Calculated properties

DFT-r2SCAN run on Ca4PdGe3 (Pmm2, orthorhombic) finished: average Bader volume of Ca = 15.4 Å³, average Bader volume of Pd = 34.5 Å³, average Bader volume of Ge = 34.2 Å³
r²SCAN+rVV10 run on amorphous barium hafnium zirconium oxide (Ba0.4Hf0.3Zr0.3O1.6) (remark: a learned potential made the glass; this method failed its lab check; its conductivities tend to be low) finished: κAF at 300 K = 0.587 W/(m·K), thermal diffusivity D at T = 300 K = 0.286 mm²/s
DFT-r2SCAN run on CuMg30NbO32 (P4/mmm) finished: convex hull distance ΔE_hull = 87 meV/atom, atomization energy per atom = 5.22 eV per atom, crystal density = 3.84 g/cm3
r²SCAN+rVV10 run on NaBaBi(BO3)2 (R-3, rhombohedral) finished: calculated energy band gap = 3.71 eV
r²SCAN+rVV10 run on Ba2Ca2Sb2O (I4/mmm, tetragonal) finished: calculated energy band gap = 0.69 eV
DFT-r2SCAN run on Ba2TiO4 (P21/c, monoclinic) finished: Fröhlich effective mass for holes = 2.9 m_0, Fröhlich-model mass m* of conduction electrons = 1.0 m_0
DFT-PBEsol run on BaCaMo2N2 (P-4m2, tetragonal) finished: atomic volume = 18.5 Å³ per atom
r²SCAN+U run on MnCrVO6 (P42nm, tetragonal) finished: atomic volume = 9.6 Å³ per atom
r²SCAN+rVV10 run on KHg(CN)2Cl·H2O (Pnma) finished: average Bader volume of K = 20.6 Å³, average Bader volume of Hg = 22.4 Å³, average Bader volume of C = 12.9 Å³, average Bader volume of O = 19.3 Å³, average Bader volume of N = 22.4 Å³, average Bader volume of H = 2.5 Å³
DFT-r2SCAN run on CePd2Sn3 (Pbcm, orthorhombic) finished: NN Pd–Sn separation = 2.63 Å, NN Ce–Pd separation = 3.33 Å
DFT-r2SCAN run on YTi2Rh4Al (R-3m, rhombohedral) finished: absorptive part of the interband relative permittivity at 0.5 eV = 37, absorptive part of the interband relative permittivity at 0.75 eV = 37, absorptive part of the interband relative permittivity at 1 eV = 35, absorptive part of the interband relative permittivity at 1.25 eV = 26, absorptive part of the interband relative permittivity at 1.5 eV = 26, absorptive part of the interband relative permittivity at 2 eV = 19
r²SCAN+rVV10 run on C12H7Cl3 (Cc, monoclinic) finished: conduction-band density-of-states effective mass = 6.4 m_0, effective density of states in the conduction band at 300 K = 4.1e+20 cm⁻³, energy difference between the first and second conduction bands = 0.00 eV, hole effective mass mh* = 3.7 m_0, density of states effective mass of holes = 6.8 m_0, valence-band effective DOS at 300 K = 4.4e+20 cm⁻³